Simulation summary

formula, space group, method, computed single-spin-channel band gap [eV]
BiO2, R3m, DFT-HSE06, 1.86
Pd2RhO4, C2/m, DFT-HSE06, 1.20
Na3TlF7, Cm, DFT-HSE06, 5.69
Eu2Ge, Pnma, DFT-HSE06, 0.67
KNa2ThF8, I-4m2, DFT-HSE06, 9.39
Ba2Pt3RuO12, R-3m, DFT-HSE06, 0.43
LiSr2RhO6, Fm-3m, DFT-HSE06, 4.87
TlMn2Se4, P2/m, DFT-HSE06, 1.44